an optimally tuned hybrid (PBE-based) gives hexagonal SrP in P-62m an optimally tuned short-range exact-exchange fraction of 28.4 % and a spread of the WF selected for tuning of 5.68 Å². r2SCAN meta-GGA predicts that orthorhombic SrPd2In3 in Cmcm has a strontium 4d density of states at the Fermi energy per eV per strontium atom of 0.43, a palladium 4d density of states at the Fermi energy per eV per palladium atom of 0.27, an indium 5s density of states at the Fermi energy per eV per indium atom of 0.051 and an indium 5p density of states at the Fermi energy per eV per indium atom of 0.43. r2SCAN's bands fitted to HSE06's (with spin-orbit coupling) predicts that Ag2GaAlS4 in I-4 has a band gap used in the calculation (HSE06 with spin-orbit coupling) of 2.70 eV. r2SCAN meta-GGA predicts that P2-type sodium cobalt oxide has a r2SCAN gap without SOC of 1.73 eV.